DFT-PBE predicts that HgTe (F-43m) has a conventional cell volume (Z = 4) of 293.7 Å³ and a volume per atom of 36.71 Å³.